According to r2SCAN, Zr4AuAlN2 [P-6m2] has a ρ(300 K) of 38 μΩ cm.